compound & symmetry & case & theory & remark & result \\
\hline
La$_3$AgSiSe$_7$ & P6$_3$ & Se on the Si site, growth conditions giving the lowest defect formation energy & r2SCAN with HSE06 band edges & - & formation energy with Fermi level at valence band top (charge +2) 0.82 eV; formation energy with Fermi level at valence band top (charge +1) 1.03 eV; formation energy with Fermi level at valence band top (charge 0) 1.58 eV; formation energy with Fermi level at valence band top (charge -1) 3.08 eV; formation energy with Fermi level at valence band top (charge -2) 4.66 eV \\
CaZn$_3$O$_4$ (calcium zinc oxide) & Cm & Ca vacancy defect, growth conditions giving the lowest defect formation energy & r2SCAN with HSE06 band edges & - & formation energy with Fermi level at valence band top (charge +4) 1.23 eV; formation energy with Fermi level at valence band top (charge +2) 1.13 eV; formation energy with Fermi level at valence band top (charge 0) 3.01 eV; formation energy with Fermi level at valence band top (charge -1) 4.51 eV \\
CuGa$_2$AsS$_2$ & I$\bar{4}$m2 & N on the S site, growth conditions giving the lowest defect formation energy & r2SCAN with HSE06 band edges & further charges may be stable & formation energy with Fermi level at valence band top (charge 0) 2.29 eV; formation energy with Fermi level at valence band top (charge -1) 2.85 eV \\
Sb$_2$Te$_2$S & R$\bar{3}$m & Te vacancy defect, growth conditions giving the lowest defect formation energy & r2SCAN+rVV10 with HSE06 band edges & further charges may be stable & formation energy with Fermi level at valence band top (charge +2) 0.78 eV; formation energy with Fermi level at valence band top (charge 0) 1.37 eV \\
SrWON$_2$ & P1 & W vacancy defect, lattice site 1a (0.64 0.62 0.11), host decomposition products as atomic reservoirs & r2SCAN with HSE06 band edges & further charges may be stable & formation energy with Fermi level at valence band top (charge +2) 2.59 eV; formation energy with Fermi level at valence band top (charge -1) 6.98 eV; formation energy with Fermi level at valence band top (charge -2) 8.06 eV; formation energy with Fermi level at valence band top (charge -3) 9.65 eV; formation energy with Fermi level at valence band top (charge -6) 14.02 eV \\
ordered ZnTe$_{0.5}$Se$_{0.5}$ & P$\bar{4}$m2 & Te self-interstitial, growth conditions giving the lowest defect formation energy & r2SCAN+rVV10 with HSE06 band edges & - & formation energy with Fermi level at valence band top (charge -1) 4.83 eV \\
Ga$_2$AlN$_3$ (gallium aluminum nitride) & Imm2 & Si on the Ga site, growth conditions giving the lowest defect formation energy & r2SCAN with HSE06 band edges & - & formation energy with Fermi level at valence band top (charge +1) -2.41 eV; formation energy with Fermi level at valence band top (charge 0) 1.32 eV \\
MgHg$_2$S$_3$ (magnesium mercury sulfide) & Cmc2$_1$ & Hg on the S site, Wyckoff position 8b at (0.16, 0.33, 0.88), most favourable chemical potential limit for the defect & r2SCAN+rVV10 with HSE06 band edges & further charges may be stable & formation energy with Fermi level at valence band top (charge +2) -0.93 eV; formation energy with Fermi level at valence band top (charge 0) 2.13 eV; formation energy with Fermi level at valence band top (charge -1) 4.25 eV; formation energy with Fermi level at valence band top (charge -2) 6.07 eV \\
SrSc$_2$F$_8$ (strontium scandium fluoride) & C2/m & S on the F site, 4g site at (0, 0.26, 0), under growth conditions most favorable to the defect & r2SCAN with HSE06 band edges & further charges may be stable & formation energy with Fermi level at valence band top (charge +3) -6.29 eV; formation energy with Fermi level at valence band top (charge +2) -3.00 eV; formation energy with Fermi level at valence band top (charge 0) 3.42 eV; formation energy with Fermi level at valence band top (charge -1) 7.83 eV \\
Ba$_2$Y$_2$O$_5$ (barium yttrium oxide) & C2/m & Cl on the O site, Wyckoff 2a (0, 0, 0), at the chemical potential limit that most favors the defect & r2SCAN with HSE06 band edges & further charges may be stable & formation energy with Fermi level at valence band top (charge 0) 3.02 eV \\
CaCuSF & P4/nmm & Nd on the Ca site, growth conditions giving the lowest defect formation energy & r2SCAN with HSE06 band edges & further charges may be stable & formation energy with Fermi level at valence band top (charge +1) -0.49 eV; formation energy with Fermi level at valence band top (charge -1) 5.07 eV \\
Cs$_2$RbGe$_2$Br$_7$ & C2/m & Ba on the Cs site, reservoirs: phases into which the host would decompose & r2SCAN+rVV10 with HSE06 band edges & further charges may be stable & formation energy with Fermi level at valence band top (charge +1) 0.45 eV; formation energy with Fermi level at valence band top (charge 0) 1.88 eV \\
Al$_2$CS & P$\bar{4}$m2 & Er on the Al site, growth conditions giving the lowest defect formation energy & r2SCAN with HSE06 band edges & - & formation energy with Fermi level at valence band top (charge +2) 1.92 eV; formation energy with Fermi level at valence band top (charge +1) 2.02 eV; formation energy with Fermi level at valence band top (charge 0) 2.73 eV \\
CdIn$_4$As$_4$S & R3m & O on the As site, Wyckoff 3a (0, 0, 0.95), at the chemical potential limit that most favors the defect & r2SCAN+rVV10 with HSE06 band edges & - & formation energy with Fermi level at valence band top (charge +1) 0.95 eV; formation energy with Fermi level at valence band top (charge 0) 1.42 eV \\
NASICON-type RbSn$_2$(PO$_4$)$_3$ & - & Cl on the O site, Wyckoff site 18f, x = 0.09, y = 0.86, z = 0.7, optimal growth conditions for forming this defect & r2SCAN with HSE06 band edges & - & formation energy with Fermi level at valence band top (charge +1) -1.43 eV; formation energy with Fermi level at valence band top (charge 0) 3.29 eV; formation energy with Fermi level at valence band top (charge -1) 7.68 eV \\
Zn4Se3S & P-43m & Ho on Zn's site, in the growth that favours it most & r2SCAN with HSE06 band edges & - & formation energy with Fermi level at valence band top (charge +1) -0.13 eV; formation energy with Fermi level at valence band top (charge 0) 2.43 eV; formation energy with Fermi level at valence band top (charge -1) 5.43 eV \\
Rb2Pd3Se4 & Fddd & Se vacancy, in the growth that favours it most & r2SCAN+rVV10 with HSE06 band edges & further charges may be stable & formation energy with Fermi level at valence band top (charge 0) 1.19 eV \\
Y$_3$InO$_6$ (yttrium indium oxide) & R$\bar{3}$ & Mg on the In site, Wyckoff 3a (0, 0, 0), at the chemical potential limit that most favors the defect & r2SCAN with HSE06 band edges & - & formation energy with Fermi level at valence band top (charge +1) 1.43 eV; formation energy with Fermi level at valence band top (charge 0) 1.59 eV; formation energy with Fermi level at valence band top (charge -1) 2.66 eV \\
Sr$_7$Zr(BO$_3$)$_6$ & R$\bar{3}$ & Dy on the Sr site, Wyckoff 3a (0, 0, 0), at the chemical potential limit that most favors the defect & r2SCAN with HSE06 band edges & further charges may be stable & formation energy with Fermi level at valence band top (charge +1) -3.66 eV; formation energy with Fermi level at valence band top (charge 0) 0.77 eV; formation energy with Fermi level at valence band top (charge -1) 7.48 eV \\
orthorhombic strontium zirconium oxide & Pnma & Sr on the Zr site, growth conditions giving the lowest defect formation energy & r2SCAN with HSE06 band edges & further charges may be stable & formation energy with Fermi level at valence band top (charge 0) 4.47 eV; formation energy with Fermi level at valence band top (charge -1) 4.98 eV; formation energy with Fermi level at valence band top (charge -2) 6.30 eV \\
Bi2OS2 & P4/nmm & N on S's site, site 2c at 0.25 0.25 0.39, in the growth that favours it most & r2SCAN+rVV10 with HSE06 band edges & further charges may be stable & formation energy with Fermi level at valence band top (charge -1) 3.71 eV \\
DyPdBi intermetallic & F$\bar{4}$3m & O on the Bi site, growth conditions giving the lowest defect formation energy & r2SCAN with HSE06 band edges & - & formation energy with Fermi level at valence band top (charge -1) 4.26 eV \\
CaB$_5$O$_8$(OH)·H$_2$O & P2$_1$/c & H self-interstitial, growth conditions giving the lowest defect formation energy & r2SCAN+rVV10 with HSE06 band edges & - & formation energy with Fermi level at valence band top (charge +1) -2.48 eV; formation energy with Fermi level at valence band top (charge -1) 5.85 eV \\
zinc-blende BP & F-43m & Si on P's site, in the growth that favours it most & r2SCAN with HSE06 band edges & - & formation energy with Fermi level at valence band top (charge 0) 1.55 eV; formation energy with Fermi level at valence band top (charge -1) 1.76 eV \\